crystal, space group, system, method, result, observed
rhombohedral Gd2O3, R-3m, -, HSE06, calculated Eg 4.74 eV, "Gd2O3 (cubic, Ia-3): band gap = 5.4 eV"
Fr2CrAs2, Ibam, -, HSE06, calculated bandgap Eg for a single spin orientation 2.46 eV, -
chalcopyrite BeSiN2, I-42d, H interstitial, HSE06, (1+/1-) thermodynamic transition level above the valence band edge 3.71 eV; (1+/1-) thermodynamic transition level below the conduction band edge 1.16 eV, -
orthorhombic Pd6Ag5Ga, Immm, -, r2SCAN, average formation energy E_f for a vacancy set 0.88 eV, -
monoclinic TcIBr3, Cc, -, r2SCAN+rVV10, electron density-of-states effective mass 7.0 m_0; effective conduction band density of states (300 K) 4.6e+20 per cm³; spacing of the two lowest conduction bands in the spin channel of the CBM 0.00 eV; hole effective mass 5.2 m_0; hole density-of-states effective mass 6.9 m_0; effective density of states in the valence band at room temperature 4.5e+20 per cm³, -
triclinic C18H24MgN2O10, P-1, -, r2SCAN+rVV10, N 2p orbital occupancy per atom 3.7; occupied N 2p band center relative to the valence band maximum -6.00 eV; H 1s orbital occupancy per atom 0.6; occupied H 1s band center relative to the valence band maximum -6.07 eV; C 2p orbital occupancy per atom 2.7; occupied C 2p band center relative to the valence band maximum -4.91 eV, -
tetragonal ordered ZnTe0.2Se0.8, I-4m2, negative charge carriers (e⁻), HSE06 + spin-orbit coupling, maximum S²σ/τ at room temperature 1.5 ×10¹⁰ W/(m K² s); maximum S²σ/τ at 600 K 3.9 ×10¹⁰ W/(m K² s); maximum S²σ/τ at 900 K 7.1 ×10¹⁰ W/(m K² s), -
CsCl-type AgF, -, negative charge carriers (e⁻), HSE06 + spin-orbit coupling, S at carrier concentration 1e+18 cm⁻³ and T = 300 K -362 μV/K; S at carrier concentration 1e+19 cm⁻³ and T = 300 K -176 μV/K; S at carrier concentration 1e+20 cm⁻³ and T = 300 K -50 μV/K, -